DFT results

We ran HSE06 on Na2GeSiS4 (Pmn21) and found that its unit cell volume (16 atoms) is 386.4 Å³.

We ran r²SCAN on W3P (I-42m) and found that its unit cell volume (32 atoms) is 465.3 Å³.

When LaGeTaO6 (P312) is calculated with r²SCAN, the unit cell volume is 119.2 Å³ and the number of atoms in the cell is 9.

We ran PET-OMat-S (machine-learned potential) on Ni2NbZr (Pm) and found that its unit cell volume is 62.83 Å³ and its number of atoms in the cell is 4.

We ran TM on La3Cs3TeS5 (Cm) and found that its unit cell volume (24 atoms) is 807.6 Å³.

We ran GGA-PBEsol on γ′-Pt3Al and found that its unit cell volume is 58.06 Å³, its number of atoms in the cell is 4 and its volume per atom is 14.52 Å³.

We ran rSCAN on Cu3PSe4 (P-43m) and found that its unit cell volume is 164.6 Å³ and its number of atoms in the cell is 8.

When ZnTi3Zr (P-1) is calculated with r²SCAN, the unit cell volume is 178.2 Å³, the number of atoms in the cell is 10 and the volume per atom is 17.82 Å³.